DFT results

[PET-OMat-S (machine-learned potential)] hexagonal MoRu₂ (P6₃/mmc, #194): unit cell volume (Z = 2) = 86.53 Å³, volume per atom = 14.42 Å³
[r2SCAN] trigonal Sr₂H₃I (P3̄m1, #164): volume of the conventional unit cell (Z = 1) = 119.3 Å³, volume per atom = 19.88 Å³
[PBEsol] Ag3Al (Pm-3m): volume of the unit cell = 64.89 Å³, number of atoms in the cell = 4, volume per atom = 16.22 Å³
[r2SCAN] orthorhombic Cu₁₂Sn₃Sb (Pmm2, #25): cell volume = 226.9 Å³, number of atoms in the cell = 16